1. interface of La0.5Bi0.5Sc0.75In0.25O3 with BaSnxTi1−xO3 (x = 0.25), strained to NdScO3 (001): a dielectric-dependent hybrid with spin–orbit coupling E_v(La0.5Bi0.5Sc0.75In0.25O3) - E_v(BaSn0.25Ti0.75O3) 0.881 eV, theoretical energy gap of La0.5Bi0.5Sc0.75In0.25O3 3.93 eV, theoretical energy gap of BaSn0.25Ti0.75O3 3.49 eV
2. interface of SrZrO3 with BaSnO3, strained to BaSnO3 (001): a dielectric-dependent hybrid with spin–orbit coupling E_v(SrZrO3) - E_v(BaSnO3) 0.005 eV, theoretical energy gap of SrZrO3 5.916 eV, theoretical energy gap of BaSnO3 3.031 eV
3. interface of In0.3125Ga0.6875As0.3125Sb0.6875 with InAs1−xSbx (x = 0.0625), strained to GaSb (001): HSE06 with spin–orbit coupling E_v(In0.3125Ga0.6875As0.3125Sb0.6875) - E_v(InAs0.9375Sb0.0625) 0.406 eV, theoretical energy gap of InAs0.9375Sb0.0625 0.208 eV
4. Zn0.1875Mg0.8125S/Ge on Ge(110): HSE06 with spin–orbit coupling E_v(Zn0.1875Mg0.8125S) - E_v(Ge) -2.98 eV, theoretical energy gap of Zn0.1875Mg0.8125S 4.11 eV, theoretical energy gap of Ge 0.716 eV
5. KTa0.5Nb0.5O3/SrHfO3 on SrHfO3(001): a dielectric-dependent hybrid with spin–orbit coupling E_v(KTa0.5Nb0.5O3) - E_v(SrHfO3) 0.607 eV, theoretical energy gap of KTa0.5Nb0.5O3 3.102 eV, theoretical energy gap of SrHfO3 6.437 eV
6. interface of AlN with In0.1875Al0.375Ga0.4375N, strained to GaN (0001): HSE06 with spin–orbit coupling (remark: this method failed a lab check: barrier for holes) E_v(AlN) - E_v(In0.1875Al0.375Ga0.4375N) -0.404 eV
7. interface of β-Al1.25In0.5Ga0.25O3 with β-Ga2O3, strained to β-Al1.25In0.5Ga0.25O3 (−201): a dielectric-dependent hybrid with spin–orbit coupling (remark: this method failed a lab check: barrier for holes) E_v(β-Al1.25In0.5Ga0.25O3) - E_v(β-Ga2O3) 0.054 eV
8. KTaO3/Ba0.5Pb0.5SnO3 on KTaO3(001): a dielectric-dependent hybrid with spin–orbit coupling E_v(KTaO3) - E_v(Ba0.5Pb0.5SnO3) -0.300 eV, theoretical energy gap of KTaO3 3.775 eV, theoretical energy gap of Ba0.5Pb0.5SnO3 3.159 eV